1. HfSc₅N₅ [C2/m]: r²SCAN plasma energy in r2SCAN 3.82 eV, resistivity at 300 K of a square wire 8 nm wide in r2SCAN 34.3 μΩ cm, phonon-limited resistivity at 77 K by Ziman's formula in r2SCAN 0.89 μΩ cm, Drude lifetime of the electrons at 300 K in r2SCAN 16.8 fs, rise of the phonon-limited resistivity with temperature at 300 K 0.499 % per K, ratio of the highest to the lowest resistivity by direction in r2SCAN 1.27
2. OsTm₃ [Pnma]: r²SCAN plasma energy in r2SCAN 2.07 eV, resistivity at 300 K of a square wire 8 nm wide in r2SCAN 139.9 μΩ cm, phonon-limited resistivity at 77 K by Ziman's formula 23.11 μΩ cm, Drude lifetime of the electrons at 300 K in r2SCAN 10.7 fs, rise of the phonon-limited resistivity with temperature at 300 K in r2SCAN 0.342 % per K, ratio of the highest to the lowest resistivity by direction in r2SCAN 1.14